First-principles data

Within r2SCAN+U, CaNi2O3(O2) (space group Pmmn, orthorhombic) is found to have a volume of the unit cell of 205.6 Å³ and a number of atoms in the cell of 16.
Within PBEsol, KBe2BO3Cl2 (space group R32) is found to have a unit-cell volume (hexagonal axes, Z = 3) of 439.1 Å³.
In7Zn5 (space group Pmm2, orthorhombic) was studied in PET-MAD-S 1.6 (machine-learned potential), where its unit cell volume equals 256.8 Å³ and its number of formula units Z equals 1.
Ti2Sn (space group P63/mmc, hexagonal) was studied in r2SCAN-L, where its unit cell volume (6 atoms) equals 109.4 Å³.
VRh (space group Pmma, orthorhombic) was studied in HSEsol, where its unit cell volume (12 atoms) equals 155.1 Å³.
Within r2SCAN, La6InSn2 (space group P-62m, hexagonal) is found to have a unit-cell volume of 305.6 Å³, a number of atoms in the cell of 9 and a volume per atom of 33.96 Å³.
Within PBEsol, KBa (space group Pm-3m, cubic) is found to have a volume of the unit cell (2 atoms) of 130.2 Å³.
Within PBEsol+D3(BJ), NaTl-type LiZn is found to have a volume of the conventional unit cell (Z = 8) of 209.6 Å³.
Mn2FeMoO6 (space group P1, triclinic) was studied in r2SCAN+U, where its unit-cell volume (Z = 1) equals 110.3 Å³.
Cu2IrO5 (space group C2/c, monoclinic) was studied in r2SCAN, where its volume of the conventional unit cell (Z = 4) equals 330.6 Å³ and its volume per atom equals 10.33 Å³.
Mo3S5Se (space group R3, rhombohedral) was studied in rev-vdW-DF2, where its volume of the conventional unit cell (hexagonal axes) equals 503.3 Å³ and its number of formula units Z equals 3.
Sr2Ta2O7 (space group Fd-3m, cubic) was studied in MACE-MPA-0+D3(BJ) (machine-learned potential), where its cell volume (88 atoms) equals 1225 Å³.
MnCr2VTe6 (space group P-31m, trigonal) was studied in r2SCAN, where its volume of the conventional unit cell (10 atoms) equals 252.7 Å³.
BaSi(BO3)2 (space group R-3, rhombohedral) was studied in HSE06, where its conventional cell volume (hexagonal axes) equals 330.6 Å³, its number of atoms in the cell equals 30 and its volume per atom equals 11.02 Å³.
cotunnite HfO2 was studied in HSE06, where its unit cell volume equals 118.7 Å³, its number of atoms in the cell equals 12 and its volume per atom equals 9.894 Å³.
Within r2SCAN+rVV10, C12H12N2O2 (space group P21/c, monoclinic) is found to have a unit cell volume of 472.6 Å³ and a number of atoms in the cell of 56.
SnSiO4 (space group C2, monoclinic) was studied in SevenNet-0 (machine-learned potential), where its unit-cell volume (24 atoms) equals 476.2 Å³.
Within r2SCAN, HgF2 (space group I-42d) is found to have a volume of the conventional unit cell (Z = 4) of 214.8 Å³.
Cd2BeO3 (space group Cmc21, orthorhombic) was studied in r2SCAN, where its unit cell volume (24 atoms) equals 289.2 Å³.
Within PBEsol, spinel Ge3N4 is found to have a volume of the unit cell of 557.4 Å³, a number of atoms in the cell of 56 and a volume per atom of 9.953 Å³.
Sr3CaPd4In2 (space group P1) was studied in r2SCAN, where its conventional cell volume equals 251.3 Å³ and its number of formula units Z equals 1.
Within r2SCAN, Sr5Ni2Sn (space group I4/mcm) is found to have a conventional cell volume (32 atoms) of 1043 Å³ and a volume per atom of 32.59 Å³.
Within r2SCAN+D3(BJ)+SOC, MgLa3Al (space group Cmcm, orthorhombic) is found to have a cell volume V of 596.3 Å³ and a number of atoms in the cell of 20.
Within PBE+U, RbNaMnO3 (space group Cmcm, orthorhombic) is found to have a volume of the conventional unit cell (24 atoms) of 357.8 Å³ and a volume per atom of 14.91 Å³.
Within r2SCAN, AgZrO3 (space group Pc, monoclinic) is found to have a cell volume V (80 atoms) of 1023 Å³.
Tl2NbV5O16 (space group P-1, triclinic) was studied in r2SCAN, where its unit cell volume equals 725.3 Å³ and its number of atoms in the cell equals 48.
Within mBEEF, NaLiTiF6 (space group P312, trigonal) is found to have a unit cell volume of 102.4 Å³ and a number of formula units Z of 1.
Within r2SCAN+U, CsLuFeO3 (space group Cmcm, orthorhombic) is found to have a unit cell volume (Z = 4) of 426.5 Å³ and a volume per atom of 17.77 Å³.
Within r2SCAN, K2Ti(OH)6 (space group R-3, rhombohedral) is found to have a cell volume V (hexagonal axes, 45 atoms) of 442.8 Å³.
Within PBEsol, P4N6O (space group Pnnm, orthorhombic) is found to have a unit-cell volume of 289.6 Å³ and a number of formula units Z of 2.
LiScPb (space group P63/mmc, hexagonal) was studied in r2SCAN, where its cell volume V equals 125.0 Å³ and its number of atoms in the cell equals 6.
S3O8 (space group P1, triclinic) was studied in r2SCAN+rVV10, where its unit-cell volume equals 157.0 Å³ and its number of atoms in the cell equals 11.